Calculated properties

1. lithium mercury lead telluride (Li2HgPbTe4) [I-42m]: PET-MAD-S 1.6 (machine-learned potential) unit cell volume (16 atoms) 538.5 Å³
2. Y3Ru2Au [P4/mmm]: SG4 unit cell volume (6 atoms) 120.2 Å³